DFT results

Crystal & Space group & Functional & Result \\
\hline
BiS$_{2}$ & #12 & r²SCAN+rVV10 & energy of exfoliation 22.6 meV/Å²; E$_{exf}$ 114 meV/atom; monolayer E$_{vac}$ − E$_{VBM}$ 5.89 eV \\
AuRh$_{3}$Ba$_{8}$ & #166 & r²SCAN+rVV10 & energy of exfoliation 29.0 meV/Å²; E$_{exf}$ 173 meV/atom; monolayer DOS at E$_{F}$ 0.51 per eV per atom; Φ$_{monolayer}$ 2.22 eV; overall nucleus-to-nucleus thickness of the 2D sheet 3.25 Å \\
SrMo$_{2}$O$_{11}$Se$_{2}$ & #2 & r²SCAN+rVV10 & energy of exfoliation 21.4 meV/Å²; E$_{exf}$ 48 meV/atom; monolayer E$_{vac}$ − E$_{VBM}$ 7.78 eV; 1L electron affinity 4.55 eV \\
rhombohedral Bi$_{2}$Se$_{3}$ & - & r²SCAN+rVV10 & energy of exfoliation 17.9 meV/Å²; depth of the highest occupied state below the vacuum level in an isolated layer 6.208 eV; net magnetic moment per unit area of a freestanding monolayer 0 μB per nm²; calculated minimum vertical gap of the isolated monolayer minus its band gap 0.35 eV; calculated band gap increase from bulk to freestanding monolayer 0.59 eV \\
MoMgTeO$_{6}$ & #18 & r²SCAN+rVV10 & energy of exfoliation 32.3 meV/Å²; E$_{exf}$ 47 meV/atom; monolayer E$_{vac}$ − E$_{VBM}$ 8.20 eV \\